Computed values

amorphous Hf53La38Zr9 oxynitride with 36% N; r²SCAN+rVV10 (remark: a learned potential made the glass); optical dielectric constant: 5.30; ε_static: 25.9
Al16.7Nb16.7O66.7 glass; r²SCAN+rVV10 (remark: a learned potential made the glass); optical dielectric constant: 3.74; ε_static: 13.7